| Crystal | Space group | Method | Result |
|---|---|---|---|
| wurtzite-derived TiZnN$_{2}$ | - | r²SCAN | Zn 3d orbital occupancy per atom 9.9; centre of gravity of the occupied Zn 3d states with respect to the top of the valence band -5.28 eV; Ti 3d orbital occupancy per atom 2.2; centre of gravity of the occupied Ti 3d states with respect to the top of the valence band -2.34 eV; N 2p orbital occupancy per atom 4.4; centre of gravity of the occupied N 2p states with respect to the top of the valence band -2.21 eV |
| rhombohedral PbRaF$_{6}$ | R-3 | r²SCAN | Pb 6s orbital occupancy per atom 0.8; centre of gravity of the occupied Pb 6s states with respect to the top of the valence band -5.49 eV; Pb 6p orbital occupancy per atom 0.7; centre of gravity of the occupied Pb 6p states with respect to the top of the valence band -2.40 eV; F 2p orbital occupancy per atom 5.6; centre of gravity of the occupied F 2p states with respect to the top of the valence band -0.96 eV |
| orthorhombic CoSrO$_{3}$ | Pna2$_{1}$ | r2SCAN+U | Co 3d orbital occupancy per atom 6.9; centre of gravity of the occupied Co 3d states with respect to the top of the valence band -3.26 eV; O 2p orbital occupancy per atom 5.0; centre of gravity of the occupied O 2p states with respect to the top of the valence band -2.27 eV |
| orthorhombic Ba$_{2}$AsS$_{3}$Br | Pnma | r2SCAN+rVV10 | Ba 5p orbital occupancy per atom 6.0; centre of gravity of the occupied Ba 5p states with respect to the top of the valence band -12.11 eV; As 4s orbital occupancy per atom 1.7; centre of gravity of the occupied As 4s states with respect to the top of the valence band -10.45 eV; As 4p orbital occupancy per atom 2.9; S 3p orbital occupancy per atom 4.9 |
| orthorhombic Sc$_{2}$NiBaS$_{4}$ | Cmcm | r²SCAN | Ba 5p orbital occupancy per atom 6.0; centre of gravity of the occupied Ba 5p states with respect to the top of the valence band -13.57 eV; Ni 3d orbital occupancy per atom 8.9; centre of gravity of the occupied Ni 3d states with respect to the top of the valence band -1.54 eV; Sc 3d orbital occupancy per atom 1.7; S 3p orbital occupancy per atom 5.0 |
| orthorhombic Cu$_{4}$BiBa$_{2}$O$_{8}$ | Cmmm | r2SCAN+U | Ba 5p orbital occupancy per atom 5.9; band center ε_5p − E$_{F}$ of occupied Ba states -11.14 eV; Bi 6s orbital occupancy per atom 1.8; band center ε_6s − E$_{F}$ of occupied Bi states -8.46 eV; Bi 6p orbital occupancy per atom 1.3; band center ε_6p − E$_{F}$ of occupied Bi states -3.92 eV |
| hexagonal ErGdH$_{2}$Br$_{4}$ | P-6m2 | r2SCAN+rVV10 | Gd 5d orbital occupancy per atom 1.9; Gd 4f orbital occupancy per atom 7.1; centre of gravity of the occupied Gd 4f states with respect to the top of the valence band -3.74 eV; Er 5d orbital occupancy per atom 1.9; H 1s orbital occupancy per atom 1.2; centre of gravity of the occupied H 1s states with respect to the top of the valence band -2.31 eV |
| hexagonal Ga$_{3}$PdNi$_{2}$Sc$_{3}$ | P-62m | r²SCAN | Sc 3d orbital occupancy per atom 1.9; band center ε_3d − E$_{F}$ of occupied Sc states -1.99 eV; Ni 3d orbital occupancy per atom 8.9; band center ε_3d − E$_{F}$ of occupied Ni states -1.93 eV; Pd 4d orbital occupancy per atom 9.2; band center ε_4d − E$_{F}$ of occupied Pd states -3.74 eV |
| tetragonal Ni$_{7}$GeP$_{2}$ | I4/mmm | r²SCAN | Ni 3d orbital occupancy per atom 8.9; band center ε_3d − E$_{F}$ of occupied Ni states -2.40 eV; Ge 4s orbital occupancy per atom 1.5; band center ε_4s − E$_{F}$ of occupied Ge states -10.16 eV; Ge 4p orbital occupancy per atom 3.2; band center ε_4p − E$_{F}$ of occupied Ge states -4.87 eV |
| tetragonal AlCu$_{2}$LaSi | P4/nmm | r²SCAN | Al 3p orbital occupancy per atom 2.4; band center ε_3p − E$_{F}$ of occupied Al states -2.76 eV; Si 3p orbital occupancy per atom 3.2; band center ε_3p − E$_{F}$ of occupied Si states -2.78 eV |
| monoclinic Sn$_{2}$ZnF$_{6}$ | P2$_{1}$/c | r²SCAN | F 2p orbital occupancy per atom 5.7; centre of gravity of the occupied F 2p states with respect to the top of the valence band -3.77 eV |
| monoclinic C$_{9}$H$_{7}$NO$_{4}$Zn | C2/c | r2SCAN+rVV10 | N 2p orbital occupancy per atom 3.7; centre of gravity of the occupied N 2p states with respect to the top of the valence band -4.44 eV; H 1s orbital occupancy per atom 0.7; centre of gravity of the occupied H 1s states with respect to the top of the valence band -4.82 eV; Zn 3d orbital occupancy per atom 10; centre of gravity of the occupied Zn 3d states with respect to the top of the valence band -4.26 eV |
| Rb4LiAg3F12 | Im-3m | r²SCAN | Rb 4p orbital occupancy per atom 6.0; centre of gravity of the occupied Rb 4p states with respect to the top of the valence band -8.83 eV; Ag 4d orbital occupancy per atom 9.2; centre of gravity of the occupied Ag 4d states with respect to the top of the valence band -3.45 eV; F 2p orbital occupancy per atom 5.7; centre of gravity of the occupied F 2p states with respect to the top of the valence band -3.31 eV |
| triclinic CuBiAg$_{2}$F$_{8}$ | P-1 | r2SCAN+U | Ag 4d orbital occupancy per atom 9.6; band center ε_4d − E$_{F}$ of occupied Ag states -1.78 eV; Bi 6s orbital occupancy per atom 1.9; band center ε_6s − E$_{F}$ of occupied Bi states -8.25 eV; Bi 6p orbital occupancy per atom 0.9; band center ε_6p − E$_{F}$ of occupied Bi states -5.23 eV |
| monoclinic Au$_{2}$CuTi$_{2}$ | C2/m | r²SCAN | Ti 3d orbital occupancy per atom 2.9; band center ε_3d − E$_{F}$ of occupied Ti states -1.83 eV; Cu 3d orbital occupancy per atom 9.7; band center ε_3d − E$_{F}$ of occupied Cu states -3.23 eV; Au 5d orbital occupancy per atom 9.6; band center ε_5d − E$_{F}$ of occupied Au states -5.42 eV |
| CuInAl4S8 | R3m | r²SCAN | Cu 3d orbital occupancy per atom 9.8; centre of gravity of the occupied Cu 3d states with respect to the top of the valence band -1.26 eV; In 5s orbital occupancy per atom 0.9; centre of gravity of the occupied In 5s states with respect to the top of the valence band -6.83 eV; In 5p orbital occupancy per atom 1.6; Al 3p orbital occupancy per atom 1.6 |
| tetragonal Pt$_{14}$CrTa | P4/mmm | r²SCAN | Ta 5d orbital occupancy per atom 3.7; band center ε_5d − E$_{F}$ of occupied Ta states -4.02 eV; Cr 3d orbital occupancy per atom 4.9; band center ε_3d − E$_{F}$ of occupied Cr states -2.13 eV; Pt 5d orbital occupancy per atom 8.9; band center ε_5d − E$_{F}$ of occupied Pt states -3.50 eV |
| tetragonal RuFe | P4/mmm | r²SCAN | Fe 3d orbital occupancy per atom 6.4; band center ε_3d − E$_{F}$ of occupied Fe states -3.52 eV; Ru 4d orbital occupancy per atom 7.5; band center ε_4d − E$_{F}$ of occupied Ru states -2.73 eV |
| monoclinic NiRb$_{2}$IO$_{6}$ | C2/m | r²SCAN | O 2p orbital occupancy per atom 5.0; centre of gravity of the occupied O 2p states with respect to the top of the valence band -2.82 eV |
| Li4CaYb2As2P2 | Immm | r²SCAN | Yb 5d orbital occupancy per atom 1.9; Yb 4f orbital occupancy per atom 13.8; band center ε_4f − E$_{F}$ of occupied Yb states -0.48 eV; As 4s orbital occupancy per atom 1.5; band center ε_4s − E$_{F}$ of occupied As states -10.68 eV; As 4p orbital occupancy per atom 4.5 |
| Cs2KRhF6 | Fm-3m | r²SCAN | F 2p orbital occupancy per atom 5.7; centre of gravity of the occupied F 2p states with respect to the top of the valence band -3.91 eV |
| orthorhombic AuPdRhPu | Pmmm | r²SCAN | Pu 6d orbital occupancy per atom 2.6; band center ε_6d − E$_{F}$ of occupied Pu states -3.30 eV; Pu 5f orbital occupancy per atom 5.2; band center ε_5f − E$_{F}$ of occupied Pu states -1.33 eV; Rh 4d orbital occupancy per atom 8.3; band center ε_4d − E$_{F}$ of occupied Rh states -2.10 eV |
| orthorhombic Hg$_{2}$YKF$_{8}$ | Pmmm | r²SCAN | K 3p orbital occupancy per atom 6.0; centre of gravity of the occupied K 3p states with respect to the top of the valence band -9.03 eV; Y 4d orbital occupancy per atom 0.9; centre of gravity of the occupied Y 4d states with respect to the top of the valence band -3.00 eV; Hg 5d orbital occupancy per atom 9.9; centre of gravity of the occupied Hg 5d states with respect to the top of the valence band -3.49 eV |
| Ca2Pd3InGa4 | P-4m2 | r²SCAN | Ga 4s orbital occupancy per atom 1.2; band center ε_4s − E$_{F}$ of occupied Ga states -6.46 eV; Ga 4p orbital occupancy per atom 2.3; band center ε_4p − E$_{F}$ of occupied Ga states -2.81 eV |